r2SCAN+U predicts that orthorhombic FeAlO$_{3}$ (T = 300 K) has a lattice thermal conductivity κ$_{L}$ of 6.8 W/m-K, an isotope-pure lattice thermal conductivity (LTC) of 6.9 W/m-K, a κ$_{L}$ at 100 nm grain size of 4.8 W/m-K, a lattice component of thermal diffusivity of 2.3 mm²/s, an isochoric heat capacity per unit volume of 2.94 MJ/(m³ K) and a heat-capacity-weighted anharmonic phonon linewidth as a percentage of frequency of 1.3.

r2SCAN+rVV10 gives rubidium tetrachloroaurate (RbAuCl$_{4}$) [#15] (T = 300 K) a lattice thermal conductivity κ$_{L}$ of 0.46 W/m-K, an isotope-pure lattice thermal conductivity (LTC) of 0.46 W/m-K, a κ$_{L}$ at 100 nm grain size of 0.42 W/m-K, a lattice component of thermal diffusivity of 0.33 mm²/s, an isochoric heat capacity per unit volume of 1.38 MJ/(m³ K) and a heat-capacity-weighted anharmonic phonon linewidth as a percentage of frequency of 6.8.

DFT (r2SCAN) gives KNaMg$_{2}$Si$_{4}$O$_{10}$F$_{2}$ [#12] (T = 300 K) a lattice thermal conductivity along the a axis of 12 W/m-K, a lattice thermal conductivity along [010] of 11 W/m-K and a lattice thermal conductivity κ$_{l}$ in the c direction of 1.3 W/m-K.

r2SCAN+rVV10 predicts that monoclinic AlCl3 [C2/m] (T/K = 300) has a lattice thermal conductivity along the a axis of 9.9 W/m-K, a lattice thermal conductivity along [010] of 9.7 W/m-K and a lattice thermal conductivity κ$_{l}$ in the c direction of 2.1 W/m-K.

DFT (r2SCAN) gives Sr$_{2}$Bi$_{2}$O$_{5}$ [#14] (T = 300 K) a lattice thermal conductivity along the a axis of 1.5 W/m-K, a lattice thermal conductivity along [010] of 1.6 W/m-K and a lattice thermal conductivity κ$_{l}$ in the c direction of 1.8 W/m-K.

r2SCAN+rVV10 gives Rb$_{3}$FeS$_{3}$ [#14] (T = 300 K) a lattice thermal conductivity along the a axis of 0.41 W/m-K, a lattice thermal conductivity along [010] of 0.37 W/m-K and a lattice thermal conductivity κ$_{l}$ in the c direction of 0.38 W/m-K.

r2SCAN+U gives Ba$_{2}$FeInO$_{5}$ [#36] (T = 300 K) a lattice thermal conductivity κ$_{L}$ of 2.4 W/m-K, an isotope-pure lattice thermal conductivity (LTC) of 2.4 W/m-K, a κ$_{L}$ at 100 nm grain size of 1.9 W/m-K, a lattice component of thermal diffusivity of 1.1 mm²/s, an isochoric heat capacity per unit volume of 2.20 MJ/(m³ K) and a heat-capacity-weighted anharmonic phonon linewidth as a percentage of frequency of 3.8.

DFT (r2SCAN) predicts that MgZn$_{2}$As$_{2}$ [#164] (T = 300 K) has a lattice thermal conductivity along the a axis of 2.7 W/m-K, a lattice thermal conductivity along [010] of 2.7 W/m-K and a lattice thermal conductivity κ$_{l}$ in the c direction of 1.8 W/m-K.